DFT results

r2SCAN meta-GGA predicts that Hf2Co2Pd in P4/mbm has a unit cell volume of 155.8 Å³, a number of atoms in the cell of 10 and a volume per atom of 15.58 Å³. AM05 gives FeSi-type OsSi in P213 a unit cell volume (8 atoms) of 105.7 Å³. DFT (PBEsol) predicts that LaPtGaSi in Cmcm has a unit cell volume of 321.1 Å³ and a number of formula units Z of 4. r2SCAN meta-GGA gives La2Ir3Al3 in P4/nmm a unit cell volume (Z = 2) of 317.4 Å³ and a volume per atom of 19.84 Å³. r2SCAN meta-GGA gives Ba3HfO5 in P4/mmm a unit cell volume (9 atoms) of 161.6 Å³ and a volume per atom of 17.96 Å³. r2SCAN meta-GGA gives Ag2HgSiTeSe3 in Pmn2_1 a unit cell volume (Z = 2) of 433.7 Å³. SevenNet-l3i5 (machine-learned potential) gives TaCo4Cu in F-43m a unit cell volume (Z = 4) of 293.7 Å³. DFT-LDA predicts that Ti3SiC4 in P-43m has a unit cell volume (Z = 1) of 95.74 Å³. r²SCAN+rVV10 predicts that AlHTe in Immm has a unit cell volume (12 atoms) of 351.6 Å³. PET-OMAD-S (machine-learned potential) predicts that Li3MgCd4 in P-4m2 has a unit cell volume (8 atoms) of 147.1 Å³. HSE06 hybrid DFT predicts that CdGa2 in I41/amd has a unit cell volume of 248.2 Å³, a number of formula units Z of 4 and a volume per atom of 20.68 Å³. r2SCAN meta-GGA gives KIn2O3 in I4/mmm a unit cell volume (24 atoms) of 424.1 Å³. rVV10 predicts that CdI2-type vanadium(II) chloride (remark: not the ground state) has a unit cell volume (3 atoms) of 64.99 Å³. vdW-DF gives ZrWAg2S4 in P3m1 a unit cell volume (8 atoms) of 163.8 Å³ and a volume per atom of 20.48 Å³. r2SCAN meta-GGA predicts that Lu2V2O7 in C2/m has a unit cell volume (Z = 2) of 303.8 Å³ and a volume per atom of 13.81 Å³. rVV10 gives ordered MgTaI0.5Br3.5 in Cm a unit cell volume of 649.6 Å³, a number of atoms in the cell of 24 and a volume per atom of 27.07 Å³. r2SCAN meta-GGA predicts that GaOs2O6 in P21/c has a unit cell volume of 188.6 Å³ and a number of atoms in the cell of 18. LAK gives RbBO2 in R-3c a unit cell volume (hexagonal axes) of 1143 Å³ and a number of atoms in the cell of 72. DFT-LDA gives Na2GaBO4 in I-4 a unit cell volume of 166.6 Å³ and a number of formula units Z of 2. r2SCAN meta-GGA predicts that BaScCuSe3 in Cmcm has a unit cell volume (24 atoms) of 579.5 Å³. HISS gives SrCdIn in C2/m a unit cell volume of 354.5 Å³ and a number of atoms in the cell of 12. r2SCAN meta-GGA gives Sc15Co16Ni17 in F-43m a unit cell volume of 2580 Å³, a number of atoms in the cell of 192 and a volume per atom of 13.44 Å³. HSE06 hybrid DFT predicts that VInAsF6 in P3 has a unit cell volume (9 atoms) of 195.5 Å³. HSEsol predicts that TiRh in P4/mmm has a unit cell volume of 28.50 Å³ and a number of atoms in the cell of 2. PET-OMAD-S (machine-learned potential) gives Ag3In3BiSb in Pmm2 a unit cell volume (Z = 1) of 186.8 Å³. r2SCAN meta-GGA gives Nd2ReOs3B4 in C2 a unit cell volume (Z = 2) of 303.4 Å³ and a volume per atom of 15.17 Å³. r²SCAN+D3(BJ) predicts that Mo3NbSe8 in P-6m2 has a unit cell volume of 249.5 Å³ and a number of atoms in the cell of 12. r2SCAN meta-GGA predicts that Ti6IrHg in Pm-3 has a unit cell volume (Z = 1) of 131.4 Å³. r2SCAN meta-GGA predicts that TiNb2CN2 in P3m1 has a unit cell volume (6 atoms) of 63.25 Å³. DFT-LDA gives Ni4GeSi3 in R3 a unit cell volume (hexagonal axes) of 270.0 Å³, a number of formula units Z of 3 and a volume per atom of 11.25 Å³. PET-OMAD-S (machine-learned potential) gives NbMo3 in Cmmm a unit cell volume of 126.5 Å³, a number of atoms in the cell of 8 and a volume per atom of 15.81 Å³. DFT (PBE) gives Hf2ZrS6 in P-3m1 a unit cell volume (Z = 1) of 182.3 Å³.